Task: estimate the PBEsol+DMFT result for IrNiCu [I4mm] (at 7.5 GPa).
Answer: γ 11.034 mJ/(mol K²)

Task: estimate the PBEsol+DMFT result for RhZn [Pm-3m] (on the lattice of RhAl).
Answer: γ 2.522 mJ/(mol K²)

Q: What does PBEsol+DMFT give for YScPd₂ [P4/mmm, #123]?
A: The γ is 5.896 mJ/(mol K²).

Q: What does PBEsol+DMFT give for a (101)-oriented surface of TiPd₃Zn₂ [P4/mmm, #123] (film thickness 11.0 Å)?
A: The γ is 16.266 mJ/(mol K²).

Task: estimate the PBEsol+DMFT result for Co₄Al₃Ge [P4/mmm, #123] (at a pressure of 10 GPa).
Answer: γ 19.760 mJ/(mol K²)

Task: estimate the PBEsol+DMFT result for InNbBr₅ [Imma, #74].
Answer: γ 26.782 mJ/(mol K²)

Q: What does PBEsol+DMFT give for Sc₂RuPt [Fm-3m, #225]?
A: The γ is 2.624 mJ/(mol K²).

Task: estimate the PBEsol+DMFT result for MgRhZn [Imma].
Answer: γ 2.595 mJ/(mol K²)

Q: What does PBEsol+DMFT give for NbCoSe₂ [P-4m2, #115] (+3.6% biaxial strain parallel to (001), zero out-of-plane strain)?
A: The γ is 14.784 mJ/(mol K²).

Measurements on Co0.3333TiS2 (alloy) find a Sommerfeld coefficient of 30 mJ/(mol K²).
Q: What does PBEsol+DMFT give for Ti3CoS6 [R-3]?
A: The γ is 32.10 mJ/(mol K²).

Q: What does PBEsol+DMFT give for Hf3Zr3FeSe2 [P-62m] (1 + 1 superlattice)?
A: The γ is 17.712 mJ/(mol K²).

Task: estimate the PBEsol+DMFT result for TaMoW₆ [Cmmm, #65].
Answer: γ 9.000 mJ/(mol K²)